Simulation summary

At the r2SCAN level, the (011) surface of AgVTeO5 (P21/c) (ending in AgO over Te and O) shows a surface energy of 0.46 J/m^2.

At the r2SCAN level, the (11-23) surface plane of Al3FeNbSc (R3m) shows a surface energy of 1.80 J/m^2.

According to r2SCAN+U, the (001) surface plane of B3LaNiO7 (Cmme) (terminated by a half layer of B over 2 B and 5 O) has a surface energy of 1.57 J/m^2.

According to r2SCAN+rVV10, the (101) surface plane of CuPrSe3Sr (Pnma) has a surface energy of 0.66 J/m^2.